Computed values

Crystal & Symmetry & Theory & Remark & Result \\
\hline
PtNiPdSi$_{2}$ & Pmc2$_{1}$ & hybrid DFT (HSE06) & - & average volume per atom 13.2 Å^3/atom \\
PbMo$_{2}$O$_{11}$Se$_{2}$ & P$\bar{1}$ & r²SCAN+rVV10 & without LO-TO splitting & ω$_{max}$(Γ) 980 1/cm \\